| Formula | Symmetry | Theory | Result |
|---|---|---|---|
| TlF (thallium fluoride) | Pbcm | r2SCAN+rVV10 | volume of the conventional unit cell 163.6 Å³; number of atoms in the cell 8; volume per atom 20.45 Å³ |
| Ta4VC5 | R-3m | SevenNet-l3i5 (machine-learned potential) | cell volume V (hexagonal axes, Z = 3) 325.4 Å³ |
| C12H8CoN10 | C2/m | r2SCAN+rVV10 | unit-cell volume 704.3 Å³; number of formula units Z 2 |
| Na3ThPa2Te6 (sodium thorium protactinium telluride) | P-1 | r2SCAN+rVV10 | cell volume (Z = 2) 760.6 Å³; volume per atom 31.69 Å³ |
| FrAmF6 | R-3 | r2SCAN meta-GGA | unit-cell volume (hexagonal axes) 479.0 Å³; number of formula units Z 3 |
| Cd3Hg3Se2Te2S2 | Cm | r2SCAN meta-GGA | unit cell volume 717.1 Å³; number of atoms in the cell 24; volume per atom 29.88 Å³ |
| MoO(SO4) | P21/m | r2SCAN+U | cell volume 352.8 Å³; number of formula units Z 4; volume per atom 12.60 Å³ |
| MnPt3 intermetallic | I4/mmm | r2SCAN meta-GGA | unit cell volume 240.2 Å³; number of atoms in the cell 16 |
| LaAu4Ag intermetallic | F-43m | r2SCAN meta-GGA | unit cell volume (24 atoms) 491.8 Å³; volume per atom 20.49 Å³ |
| MgTaIr2 intermetallic | Pmmm | r2SCAN meta-GGA | unit cell volume 62.05 Å³; number of formula units Z 1; volume per atom 15.51 Å³ |
| NiVF4 (nickel vanadium fluoride) | Cmmm | r2SCAN+U | unit cell volume (12 atoms) 141.5 Å³ |
| NbNi4Pt intermetallic | F-43m | r2SCAN meta-GGA | volume of the unit cell 291.8 Å³; number of formula units Z 4 |
| high-temperature clinoenstatite (MgSiO3) | C2/c | MACE-MPA-0 (machine-learned potential) | conventional cell volume 447.3 Å³; number of atoms in the cell 40 |
| Mg2PdSb (magnesium palladium antimonide) | Fm-3m | r2SCAN meta-GGA | volume of the conventional unit cell 309.8 Å³; number of formula units Z 4; volume per atom 19.36 Å³ |
| Co2AgAl2 | R-3m | DFT (PBEsol) | unit cell volume (hexagonal axes, Z = 3) 199.5 Å³; volume per atom 13.30 Å³ |
| NaRuO3 (sodium ruthenium oxide) | R-3 | r2SCAN meta-GGA | volume of the unit cell (hexagonal axes) 367.8 Å³; number of formula units Z 6 |